DFT results

B8 P8 Ru1 Si15 (C2, #5); r2SCAN; crystal density 2.93 g/cc; decomposition energy ΔE<sub>d</sub> (compound minus competing phases) 126 meV per atom; E<sub>coh</sub> 4.94 eV per atom
Cd1 Na2 Se4 Si1 (I-4, #82), (100) slab, 13.4 Å film; PBEsol; surface EA 3.70 eV
sodium orthothioborate (C2/c, #15), CB electrons; r²SCAN+SOC; peak thermoelectric power factor per relaxation time at room temperature 15 ×10¹⁰ W/(m K² s); peak thermoelectric power factor per relaxation time at 600 K 28 ×10¹⁰ W/(m K² s); peak thermoelectric power factor per relaxation time at 900 K 34 ×10¹⁰ W/(m K² s)
double perovskite barium yttrium ruthenate; r2SCAN; net magnetic moment μ 0.00 μ_B/atom
ScFe2Si2 (Pbcm); r2SCAN; average Bader charge of Sc 1.56 e; average Bader charge of Fe -0.36 e; average Bader charge of Si -0.42 e
Pd1 Pt3 (Cmmm, #65); PBEsol+DMFT; largest paramagnetic-state d-shell local moment at long times 0.103 μ_B; largest instantaneous d-electron local moment 0.757 μ_B; mass enhancement m*/m 1.046
Pm-3m Fe4N(111) on Fm-3m Rb2S(111); r²SCAN+rVV10 (remark: this method failed a lab check: work of separation); work of interfacial separation 0.41 J m-2
Co5 Fe1 Ti6 (Immm, #71); MACE-MPA-0 (machine-learned potential); average volume per atom 13.2 Å3/atom
GaRuO4 (P21/c); r2SCAN; electron density-of-states effective mass 7.1 m_e; effective conduction band density of states (300 K) 4.7e+20 cm⁻³; energy separation to the next conduction band of the same spin 0.00 eV; m<sub>h</sub>* 3.2 m_e; hole DOS effective mass 11 m_e; effective density of states in the valence band at room temperature 8.6e+20 cm⁻³
Au1 Ca2 P2 Pt1 (P-6m2, #187), +3% biaxial strain in the (001) plane; r2SCAN; wavenumber of the lowest-lying optical phonon at the Brillouin zone centre (negative if imaginary) 45.70 cm-1
TiVFe (Cmcm); r²SCAN+SOC; m<sub>orb</sub>(Ti) for M ∥ a -0.007 μ_B; m<sub>orb</sub>(V) for M ∥ a -0.014 μ_B; V orbital magnetic moment (spin quantization axis along b) -0.013 μ_B
Ba2 K2 O3 (C2/m, #12); r²SCAN+rVV10; energy above hull (E<sub>hull</sub>) 50 meV per atom; E<sub>coh</sub> 4.21 eV per atom; crystal density 3.99 g/cc